Calculated properties

TbPO4 in I41/amd, N on O's site, in the growth that favours it most
functional: r2SCAN with HSE06 band edges
formation energy with Fermi level at valence band top (charge 0): 2.21 eV
formation energy with Fermi level at valence band top (charge -1): 5.08 eV

Pm$\bar{3}$m Fe$_4$N(100) deposited on F$\bar{4}$3m AlSb(100), lattice match 2
functional: r2SCAN+rVV10
shortest distance across: 2.42 Å
interface dipole: -0.539 eV

WMoV$_{12}$ in P$\bar{1}$, #2
functional: PET-OMat-S (machine-learned potential)
bulk modulus: 179 GPa

Al$_6$Au$_8$Pd in R$\bar{3}$, #148
functional: r2SCAN
mean interband ε2 from 800 to 2500 nm: 49

Ta4Ir5P5 in I-4, at 4 GPa
functional: PBEsol
volume: 17 Å³ per atom

AlCo$_6$Mg$_5$ in Immm, #71
functional: HSE06
remark: doubtful: the cell isn't fully relaxed
density of states within about 0.4 eV of the Fermi level: 0.286 states/eV per atom
spin polarisation near the Fermi level: -14.97 %
largest spin moment on one atom: 2.053 μB

FeReP in Pnma, #62
functional: r2SCAN
absorption of a small sphere in water (400 to 700 nm): 10 μm²/μm³
absorption of a small sphere in water (700 to 1350 nm): 2.1 μm²/μm³

In4GeS3 in I4/mmm, electrons
functional: HSE06 + SOC
highest power factor over relaxation time (300 K): 0.28 ×10¹⁰ W/(m K² s)
highest power factor over relaxation time (600 K): 1.4 ×10¹⁰ W/(m K² s)
highest power factor over relaxation time (900 K): 3.1 ×10¹⁰ W/(m K² s)

BiAlSr in Pnma, #62
functional: r2SCAN+rVV10
elastic constant (C11): 48.3 GPa
elastic constant (C12): 22.7 GPa
elastic constant (C13): 28.1 GPa
elastic constant (C22): 69.8 GPa
elastic constant (C23): 29.7 GPa
elastic constant (C33): 60.2 GPa

Ir$_8$Fe in I4/mmm, #139
functional: r2SCAN
site moments (Fe): 3.07 μB

Y2RuIrGe2 in Pmc21
functional: r2SCAN
formation energy: -0.9 eV per atom

CuMg$_2$(001) slab in Fddd, #70, terminated by half a layer of Mg, with Mg beneath
functional: r2SCAN
surface energy: 1.1 J/m²

ZnAu$_2$PdY$_4$ in R$\bar{3}$m, #166
functional: r2SCAN+SOC
density of states within about 0.2 eV of the Fermi level: 0.517 states/eV per atom

SnGe$_2$O$_6$ in C2/c, #15
functional: HSE06
electronic permittivity: 3.15
refractive index: 1.77
birefringence: 0.008
reflectance below the gap: 0.078
electronic polarisability: 11.9 Å³ per formula unit

amorphous In–Ge–Te (20 at.% In, 50 at.% Ge and 30 at.% Te)
functional: r2SCAN+rVV10
remark: a learned potential made the glass
harmonic heat capacity (100 K): 0.190 J/(g K)
harmonic heat capacity (150 K): 0.221 J/(g K)
harmonic heat capacity (200 K): 0.234 J/(g K)
harmonic heat capacity (250 K): 0.242 J/(g K)
harmonic heat capacity (300 K): 0.246 J/(g K)
harmonic heat capacity (400 K): 0.250 J/(g K)

Bi$_2$Te$_4$O$_{11}$ in P2$_1$/c, #14
functional: r2SCAN
electrons per atom (filled shells, Bi 6s): 1.8
band centre from the valence band top (filled shells, Bi 6s): -8.14 eV
electrons per atom (filled shells, Bi 6p): 1.3
band centre from the valence band top (filled shells, Bi 6p): -3.90 eV
electrons per atom (filled shells, Te 5s): 1.4
band centre from the valence band top (filled shells, Te 5s): -8.10 eV

InCu$_2$BSe$_4$ in I$\bar{4}$, #82
functional: SG4
mean electron effective mass: 0.08 electron masses

amorphous Si$_{0.68}$Y$_{0.24}$Sr$_{0.08}$O$_{1.8}$
functional: r2SCAN+rVV10
remark: a learned potential made the glass
harmonic heat capacity (100 K): 0.237 J/(g K)
harmonic heat capacity (150 K): 0.357 J/(g K)
harmonic heat capacity (200 K): 0.454 J/(g K)
harmonic heat capacity (250 K): 0.532 J/(g K)
harmonic heat capacity (300 K): 0.595 J/(g K)
harmonic heat capacity (400 K): 0.689 J/(g K)

RuW$_6$C$_7$ in P$\bar{6}$m2, #187
functional: PBEsol
bulk modulus: 403 GPa

Ag$_4$SBr$_2$ in P2$_1$/m, #11
functional: r2SCAN+rVV10
electrons per atom (filled shells, Ag 4d): 9.8
band centre from the valence band top (filled shells, Ag 4d): -3.58 eV
electrons per atom (filled shells, S 3p): 4.9
band centre from the valence band top (filled shells, S 3p): -3.16 eV
electrons per atom (filled shells, Br 4p): 5.5
band centre from the valence band top (filled shells, Br 4p): -3.11 eV

Ti$_8$K$_3$O$_{17}$ in Cm, #8
functional: r2SCAN+U
mean Bader charge (K): 0.87 e
mean Bader charge (Ti): 2.31 e
mean Bader charge (O): -1.24 e

rutile germanium(IV) oxide, vacancy–H defect pair (V$_{Ge}$–H$_{i}$)
functional: PBE0
remark: the host may rearrange around v_Ge–H_i(+1); the host may rearrange around v_Ge–H_i(0); v_Ge–H_i can rearrange into a lower defect
transition level above valence band (+1/0): 1.47 eV

tetragonal lead(II) titanate in P4mm, #99, interstitial Ru atom
functional: r2SCAN with HSE06 band edges
remark: further charges may be stable
transition level above valence band (+4/+3): 0.72 eV
transition level below conduction band (+4/+3): 2.34 eV
transition level above valence band (+3/+2): 0.92 eV
transition level below conduction band (+3/+2): 2.15 eV
transition level above valence band (+2/+1): 1.28 eV
transition level below conduction band (+2/+1): 1.79 eV

C$_6$H$_3$F$_3$ in C2/c, #15
functional: r2SCAN+rVV10 shifted to the HSE06 gap
refractive index at 589 nm (at 6° from c): 1.45
refractive index at 589 nm (along b): 1.84
refractive index at 589 nm (nearly perpendicular to the bc plane): 1.84